{"formula": "VFeCo", "sg": "I4mm", "xc": "r2SCAN", "volume of the conventional unit cell [Å³]": 72.06, "number of atoms in the cell": 6, "volume per atom [Å³]": 12.01}